DFT results

We ran vdW-DF3-opt2 on fcc argon (P = 6 GPa) and found that its calculated minimum vertical band gap is 9.261 eV. In experiments on Ar (solid, Fm-3m) at ambient pressure, the band gap is 14.16 eV.
When NiPd2F8 (C2/m) is calculated with r²SCAN+U, the average net Bader charge per Ni atom is 1.56 e, the average net Bader charge per Pd atom is 1.62 e and the average net Bader charge per F atom is -0.60 e.
When the oxygen self-interstitial in calcium dihydrogen pyrophosphate (No. 15) is calculated with DD-RSH-CAM, the (1+/2+) double donor level above the valence band is 1.99 eV, the (1+/2+) double donor level below the conduction band is 8.70 eV, the (0/1+) donor level above the valence band is 4.47 eV, the (0/1+) donor level below the conduction band is 6.22 eV, the (1−/0) acceptor level above the valence band is 5.05 eV and the (1−/0) acceptor level below the conduction band is 5.64 eV.
We ran r²SCAN+U on CeCo2CmO6 (No. 4) and found that its average net Bader charge per Ce atom is 2.40 e, its average net Bader charge per Co atom is 1.53 e, its mean net Bader charge per curium atom is 2.13 e and its average net Bader charge per O atom is -1.27 e.
We ran r2SCAN meta-GGA on VFeCoPt (Pmmm) and found that its elastic stiffness C11 is 272 GPa, its elastic stiffness C12 is 130 GPa, its elastic stiffness C13 is 135 GPa, its elastic stiffness C22 is 323 GPa, its elastic stiffness C23 is 135 GPa and its elastic stiffness C33 is 274 GPa.
We ran r2SCAN meta-GGA on aluminum trifluoride (No. 65) and found that its average net Bader charge per Al atom is 2.65 e and its average net Bader charge per F atom is -0.88 e.
When the scandium lead telluride Sc4PbTe3 (No. 221) is calculated with sX-LDA, the calculated electronic band gap is 0.00 eV.
When the rubidium lithium titanium chloride RbLiTiCl6 (No. 149) is calculated with r²SCAN+rVV10, the cell volume per atom is 27.9 Å³ per atom.